In2SnSe3 [P21/m] by r2SCAN+rVV10 => me* 0.46 m₀
Hf5Pd3 [P4/mmm], Au_Pd (site 1 of 2), 1 out of 12 by DFT (r2SCAN) => substitution energy E_sub 0.31 eV
tetragonal MgF2(100) on cubic C(110) by r2SCAN+rVV10 => work per unit area to separate the interface into two free surfaces 0.234 J m⁻², minimum distance across the interface d_min 2.80 Å
IrO2(110)/single-layer MoS2 by r2SCAN+rVV10 => ideal work of separation (unrelaxed) 0.685 J m⁻², interlayer distance 2.047 Å, work function Φ of the contact 6.014 eV, change in vacuum level upon adsorption of the 2D material -0.708 eV
Li2IrTeSe5 [P21/m] by r2SCAN+rVV10 => volume per atom 23.7 A^3/atom
Sr3Ca3TiS8 [R-3m], absolute temperature 600 K by r2SCAN+rVV10 => median phonon MFP for thermal transport 23 nm, v_median of heat-carrying phonons 2.9 km/s, median relaxation time τ of the heat carriers 8.0 ps
BaSr2Lu4O9 [R3] by MACE-MPA-0 (machine-learned potential) => G_VRH 59.38 GPa, isotropic Young's modulus in the Voigt–Reuss–Hill (VRH) scheme 152.2 GPa, elastic stiffness c11 210.6 GPa, elastic stiffness c12 85.99 GPa, elastic stiffness c13 55.30 GPa, elastic stiffness c33 231.1 GPa
cubic GeTe(100) on cubic ZnS(110) by r2SCAN+rVV10 => work per unit area to separate the interface into two free surfaces 0.36 J m⁻², minimum distance across the interface d_min 2.48 Å, interface dipole -0.65 eV
Sr2Cu3O5 [Immm], (001) plane strained biaxially by -1.5% by PBEsol+DMFT => maximum dynamically screened moment of a d shell in the paramagnetic state 0.768 μ_B, max. instantaneous d moment 0.949 μ_B
Ta4CoAl [P4/mcc] by DFT (LDA) => DOS within ~0.4 eV of EF 0.891 states/eV per atom
La5Ag4Ga [P4/mmm] by DFT (r2SCAN) => P(EF) 11 %
PbTaNbV2O11 [R3m], +2% biaxial strain in the (0001) plane by DFT (r2SCAN) => out-of-plane strain normal to (0001) -1.677 %
Co5AlO8 [R-3m] by r2SCAN+U => bulk modulus K 214 GPa
ZnGa2GeN4 [I-42m] by r2SCAN with independent particles and HSE06's gap => Vd 22.6, spread in the absorption edge across light polarizations 0.08 eV, electronic contribution to the relative permittivity at the independent-particle level 4.96, maximum theoretical power conversion efficiency (PCE) of a solar absorber layer 500 nm thick 2.7 %, linear absorption coefficient at a wavelength of 589 nm 0.00 per μm
AuSi6F5 [Cmcm] by r2SCAN+D3(BJ) => volume per atom 22.2 A^3/atom
Ba2GaSbN [P21/m] by r2SCAN+rVV10 => ratio of absorption cross-section to particle volume for a small sphere suspended in water at wavelengths of 400 to 700 nm 12 μm²/μm³, ratio of absorption cross-section to particle volume for a small sphere suspended in water at wavelengths of 700 to 1350 nm 5.9 μm²/μm³